Computed values

* CdSe in P63/m, at 300 K: r²SCAN+rVV10 wavenumber below which vibrational modes carry 50% of the heat current 23 cm^-1, wavenumber below which vibrational modes carry 90% of the heat current 92 cm^-1
* CdGeAsP in #9, for T = 600 K: DFT-r2SCAN wavenumber below which vibrational modes carry 50% of the heat current 33 cm^-1, wavenumber below which vibrational modes carry 90% of the heat current 89 cm^-1